According to DFT (r2SCAN), Rb$_2$IClF$_6$ in P1, No. 1 has an effective mass of holes in the [11−1] direction of 4.7 mₑ. According to DFT (r2SCAN), Ba2Ag2CoO2Se2 in I4/mmm has a hole effective mass m$_h$* in the (001) plane of 0.66 mₑ and an effective mass of holes in the c direction of 3.5 mₑ.